DFT results

| Crystal | Symmetry | Theory | Result |
|---|---|---|---|
| MoZnTeO₆ | #18 | r²SCAN+D4 | unit cell volume (Z = 2) 237.6 Å³ |
| PdSi₆ | #166 | r²SCAN | unit cell volume (hexagonal axes, Z = 18) 2437 Å³ |
| Sn₂Pd₃Sr₂ | #12 | r²SCAN | unit cell volume (Z = 2) 345.2 Å³ |
| NaSb₄F₁₃ | #1 | r²SCAN+D3 | unit cell volume (18 atoms) 282.6 Å³ |